DFT results

We ran derived from the RPA on formation and cohesion (on PBEsol's orbitals) on Li₉BN₄ [No. 10] and found that its E_form(RPA) normalised by the number of N atoms is -2.09 eV.